DFT results

With DFT-r2SCAN, we obtain for the Sc-Au-Zn compound ScAu2Zn4 in P4_2/mnm an average Bader volume of Sc of 12.2 Å^3, an average Bader volume of Au of 25.2 Å^3 and an average Bader volume of Zn of 13.7 Å^3.

Calculations on the Ca-Y-In compound CaY2In in P4/mmm with DFT-r2SCAN yield an average Bader volume of Ca of 16.4 Å^3, an average Bader volume of Y of 26.7 Å^3 and an average Bader volume of In of 49.0 Å^3.